[HSE06+D3(BJ)] C8H8BrNSe2 in P21: calculated smallest direct gap = 2.339 eV
[HSE06+BSE] S in P3221, +1.2% shear strain between [1-100] and [11-20]: binding energy of the lowest direct exciton = 0.764 eV, energy of the lowest bright exciton = 2.982 eV, refractive index at 589 nm with excitons = 2.610; vs experiment: unstrained S (orthorhombic, Fddd): refractive index 2.04 (at 589 nm, anisotropic crystal)
[r2SCAN+U] CoMg5O6 in C2/m (remark: without LO-TO splitting): highest zone-center phonon frequency = 578 cm-1
[r2SCAN shifted to the HSE06 gap] CdCs2H5Rb in I4/mcm: onset of direct absorption at 1 per μm = 3.87 eV, calculated onset above band gap = 0.38 eV, onset of direct absorption at 10 per μm = 4.96 eV, direct absorption at 589 nm = 0.00 per μm, efficiency of an ideal solar cell 0.5 μm thick by direct absorption = 0.6 %